DFT results

At the r²SCAN level, the (001) surface of Mo2C [Pbcn] (ending in Mo over C) shows a tensile surface stress τ averaged over in-plane directions of 2.8 N/m.
At the r²SCAN level, As/Cu site exchange in famatinite-type Cu$_{3}$AsSe$_{4}$ (charge: 0) shows an E$_{f}$ (close antisite pair) of 1.18 eV.
According to r2SCAN+rVV10, La$_{3}$AuGeSe$_{7}$ [P6$_{3}$] (at a temperature of 300 K) has an a-axis phonon thermal conductivity κ$_{ph}$ of 1.3 W m-1 K-1, a b-axis lattice thermal conductivity of 1.3 W m-1 K-1 and a κ$_{L}$ along c of 1.9 W m-1 K-1.
According to r²SCAN, Ta$_{3}$W(111) surface [P4/nmm] has a vacuum work function of 4.41 eV.
At the r²SCAN level, Pd3Pt2Cu6 [R-3m] shows a 4d orbital population per Pd atom (occupied states) of 9.4, a band center ε_4d − E$_{F}$ of occupied Pd states of -2.83 eV, a 5d orbital population per Pt atom (occupied states) of 9.1, a band center ε_5d − E$_{F}$ of occupied Pt states of -3.59 eV, a 3d orbital population per Cu atom (occupied states) of 9.8 and a band center ε_3d − E$_{F}$ of occupied Cu states of -2.40 eV.
According to r²SCAN, Rh$_{5}$B$_{4}$ [P6$_{3}$/mmc] has a λ$_{dip}$ (reflectance) of 400 nm and a reflectance at the dip of 43 %.
According to r2SCAN+rVV10, V$_{2}$MoTe$_{6}$ [C2/m] has an avg. Bader charge (V) of 1.12 e, an avg. Bader charge (Mo) of 0.66 e and an avg. Bader charge (Te) of -0.48 e.
At the r2SCAN and r2SCAN+rVV10 level, γ-selenium dioxide shows a high-frequency dielectric constant ε$_{∞}$ of 3.98, a lattice contribution to the permittivity ε$_{latt}$ of 6.27, an optical refractive index of 1.99, a birefringence of 0.335, a normal-incidence reflectance below the band gap of 0.110 and an α$_{el}$ of 4.96 Å³ per formula unit. As measured, SeO2 (P42/mbc) has a refractive index of 1.76 (at 589 nm) and a size of the birefringence of 0.03 (at 589 nm).
At the r2SCAN + spin-orbit coupling level, electrons in the conduction band of hexagonal antiperovskite Ba$_{3}$BiN (remark: The undoped crystal's own electrons and holes change the coefficient by 10 μV/K or more up to 10¹⁸ per cm³ at 900 K, and the second set's often at heavier doping and lower temperature too. Those values hang on the gap, and on giving electrons and holes the same relaxation time. r2SCAN usually makes a gap too narrow. HSE06 gives these bands a gap of 0.99 eV) shows a maximum S²σ/τ at 300 K of 8.0 ×10¹⁰ W/(m K² s), a maximum S²σ/τ at 600 K of 28 ×10¹⁰ W/(m K² s) and a maximum S²σ/τ at 900 K of 50 ×10¹⁰ W/(m K² s).
According to HSE, layered α-lithium aluminate has a calculated smallest valence-to-conduction band separation at the same k-point of 8.53 eV.
At the r²SCAN level, the 6H-SiC (0001)–Au interface shows an interface energy of 1.37 J m-2.
At the r²SCAN level, CaAu8 [I4/mmm] shows a lightness (L*) of 86, an a* of 0.00, a CIE 1976 b* coordinate of 22 and a CIE 1976 a,b chroma of 22.
According to r2SCAN + spin-orbit coupling, hole transport in ZrP$_{2}$O$_{6}$F$_{2}$ [P$\bar{3}$m1] has a maximum S²σ/τ at 300 K of 9.4 ×10¹⁰ W/(m K² s), a maximum S²σ/τ at 600 K of 17 ×10¹⁰ W/(m K² s) and a maximum S²σ/τ at 900 K of 22 ×10¹⁰ W/(m K² s).
At the r2SCAN+rVV10 level, Tl$_{2}$NpSnS$_{4}$ [P2/m] shows a total magnetic moment per atom of 0.00 μB/atom.
According to HSE, Tl$_{3}$In$_{2}$Cl$_{2}$Br$_{3}$ [Cm] (+2.4% (001) biaxial strain) has a minimum optical phonon frequency ω$_{min}$ at the Γ point (imaginary modes negative) of 20.47 1/cm.
At the LDA level, Sc2AlGaN4 [C2/m] (+1.2% biaxial strain in the (001) plane) shows a volume per atom of 9.9 Å^3/atom.
At the r²SCAN level, Hf$_{2}$Ir$_{5}$GaB$_{2}$ [P4/mbm] shows a 4p orbital population per Ga atom (occupied states) of 2.4, a band center ε_4p − E$_{F}$ of occupied Ga states of -4.74 eV, a 2p orbital population per B atom (occupied states) of 2.6 and a band center ε_2p − E$_{F}$ of occupied B states of -5.75 eV.
According to r²SCAN, Rh$_{3}$GaTe [P4/nmm] has a total magnetic moment per atom of 0.00 μB/atom.
At the r²SCAN level, melilite-type Ca$_{2}$ZnSi$_{2}$O$_{7}$ shows a powder d$_{eff}$ of 0.05 pm/V, a max. d$_{SHG}$ (all polarizations parallel) of 0.07 pm/V and a Miller coefficient of 0.008 pm/V.
According to GGA-PBEsol, SiWO$_{5}$ [Amm2] has an E$_{f}$ of -2.14 eV per atom.
According to r²SCAN, Li$_{2}$AuGa [F$\bar{4}$3m] has a total magnetic moment per atom of 0.00 μB/atom.
At the r2SCAN+rVV10 shifted to the HSE06 gap level, CaSeBr [C2/m] shows an index of refraction for b-polarized light (589 nm) of 2.09, an index of refraction at 589 nm for light polarized 3° from the c-axis of 2.11 and an index of refraction at 589 nm approximately perpendicular to the bc-plane of 2.50.
At the r2SCAN+rVV10 with HSE06 band edges level, F on S's site in LiTlS [P4/nmm] (in the growth that favours it most) shows a defect formation energy at the valence band maximum (q = +1) of -0.55 eV and a defect formation energy at the valence band maximum (q = 0) of 0.95 eV.
At the HSE level, the (10-14) surface of TlTbS2 [R-3m] (ending in S over TlTb, from the bulk band edges) (remark: 4f levels left out) shows a CBM depth below vacuum of 2.36 eV.